NNaPb (P1̄, #2) / HSE06 / computed band gap 0.00 eV
AsSeTi (Immm, #71) / r2SCAN / bulk modulus 103 GPa
Lu₂O₆W (P2/c, #13) / r2SCAN / shear modulus 85 GPa / Young's modulus 221 GPa
Mn₃Sn (P6₃/mmc, #194), [0001], [11̄00] shear strain component = +2.4% / HISS / computed band gap 0.00 eV